Simulation summary

Crystal & Symmetry & observed & Theory & Remark & Result \\
\hline
amorphous Zn$_{0.5}$Ge$_{0.28}$W$_{0.17}$Al$_{0.05}$O$_{1.65}$ & - & - & r²SCAN+rVV10 & a learned potential made the glass & volumetric mass density 5.31 g cm⁻³ \\
BaYGe2 & P21/c & - & DFT (r2SCAN) & - & crystal density 5.44 g cm⁻³; energy above the convex hull of competing phases 49 meV/atom; cohesion energy 4.28 eV/atom; Fermi-level density of states 0.41 per eV per atom \\
Cu2In2Te3S & C2 & - & r²SCAN+rVV10 & - & crystal density 5.86 g cm⁻³; energy above the convex hull of competing phases 20 meV/atom; cohesion energy 3.41 eV/atom \\
cubic ruthenium diselenide & - & density = 8.25 g/cm³ (pyrite), cohesive energy = 4.59 eV per atom (heats of formation) & DFT (r2SCAN) & - & crystal density 8.08 g cm⁻³; energy above the convex hull of competing phases -186 meV/atom; cohesion energy 4.31 eV/atom \\
BeBiSiBO$_6$ & Pca2$_1$ & - & r²SCAN+rVV10 & - & crystal density 5.83 g cm⁻³; energy above the convex hull of competing phases 41 meV/atom; cohesion energy 5.99 eV/atom \\
SiOF$_2$ & Ama2 & - & DFT (r2SCAN) & - & crystal density 2.56 g cm⁻³; energy above the convex hull of competing phases -9 meV/atom; cohesion energy 5.58 eV/atom \\
BeMgCd2Te4 & P-42m & - & DFT (r2SCAN) & - & crystal density 5.088 g cm⁻³; mean nearest-neighbour (NN) spacing 2.618 angstrom; a-axis length 6.323 angstrom; length of lattice vector c 6.274 angstrom; mean interatomic distance between cadmium and its 4 nearest neighbouring atoms 2.830 angstrom; mean interatomic distance between magnesium and its 4 nearest neighbouring atoms 2.791 angstrom \\
AgYOTe & P4/nmm & - & DFT (r2SCAN) & - & crystal density 6.92 g cm⁻³; energy above the convex hull of competing phases 36 meV/atom; cohesion energy 5.06 eV/atom \\